{"compound": "Ge2Bi2Te5", "space_group": "P1", "system": "P1 order with 56% unlike pairs", "method": "HSE06 hybrid DFT", "configurational energy (Cm ordering taken as zero) [meV/atom]": -0.052}